[DFT-r2SCAN] monoclinic Sn3SiGe4 (Cm), pressurized to 1.5 GPa: lattice parameter a = 14.03 angstrom, lattice parameter b = 4.185 angstrom, c lattice constant = 7.284 angstrom, ρ_calc = 5.319 g cm⁻³, average nearest-neighbor distance = 2.511 angstrom, shortest Ge–X distance (X in the first shell) = 2.453 angstrom
[r²SCAN+rVV10] Cu3Au-type PtNi3, nickel-site gold, substituted fraction x = 1/24: D(E) averaged from about 0.4 eV below to about 0.4 eV above EF = 1.108 states/eV per atom, spin polarization near EF = -71.54 %, total spin moment ms of the cell = 22.4 μ_B, largest on-site spin moment = 0.925 μ_B
[DFT-r2SCAN] Sc3GeSe2 (Immm): phonon contribution to the Helmholtz free energy (T = 50 K) = 32 meV per atom, phonon contribution to the Helmholtz free energy (T = 100 K) = 30 meV per atom, phonon contribution to the Helmholtz free energy (T = 200 K) = 13 meV per atom, phonon contribution to the Helmholtz free energy (T = 298 K) = -15 meV per atom, phonon contribution to the Helmholtz free energy (T = 600 K) = -142 meV per atom, phonon contribution to the Helmholtz free energy (T = 1000 K) = -370 meV per atom
[r²SCAN + SOC] NaAlH4 (I41/a), electrons: (PF/τ)_max (300 K) = 21 ×10¹⁰ W/(m K² s), (PF/τ)_max (600 K) = 65 ×10¹⁰ W/(m K² s), (PF/τ)_max (900 K) = 110 ×10¹⁰ W/(m K² s)
[DFT-r2SCAN] tetragonal Y2HfRh5B2 (P4/mbm): Vzz at the Y nucleus = 7.46 ×10²¹ V/m², EFG asymmetry (Y) = 0.20, Vzz at the Hf nucleus = 1.33 ×10²¹ V/m², EFG asymmetry (Hf) = 0.00, magnitude of CQ(Hf) = 108 MHz, maximum hafnium nuclear quadrupole resonance (NQR) frequency = 23.2 MHz
[DFT-r2SCAN] SrY2Se4 (Fd-3m): computed lowest direct bandgap = 2.667 eV
[DFT-PBEsol] ZrTa2Si2 (P4/mbm): atomic volume = 16 A^3/atom
[r²SCAN+rVV10] CaFeP (P4/nmm): orbital-resolved DOS at EF for Ca 3d (eV⁻¹ per Ca atom) = 0.085, orbital-resolved DOS at EF for Fe 3d (eV⁻¹ per Fe atom) = 0.19, orbital-resolved DOS at EF for P 3p (eV⁻¹ per P atom) = 0.043
[DFT-r2SCAN] CaFeIn (P4mm): formation enthalpy = -0.2 eV atom⁻¹
[DFT-r2SCAN] orthorhombic GdCuSnSe2S (Cmcm): Vzz at the Gd nucleus = -5.45 ×10²¹ V/m², EFG asymmetry (Gd) = 0.25, magnitude of CQ(Gd) = 167 MHz, maximum gadolinium nuclear quadrupole resonance (NQR) frequency = 84.5 MHz, Vzz at the Cu nucleus = 0.74 ×10²¹ V/m², EFG asymmetry (Cu) = 0.34
[DFT-HSE06] orthorhombic Ba2CaOsN4 (Pmmn): computed bandgap energy = 1.0 eV
[MN15-L] CuRuAl2 (P4/mmm), 2 + 2 superlattice: computed bandgap energy = 0.0 eV